Calculated properties

r2SCAN gives Au1 Ga4 Ru1 Y2 (#38) an Im ε$_{inter}$ at ħω = 3 eV of 15 and an Im ε$_{inter}$ at ħω = 5 eV of 9.3.